Computed values

When zuktamrurite (iron diphosphide) is calculated with PET-OMAD-S (machine-learned potential), the volume per atom is 12.3 Å^3/atom.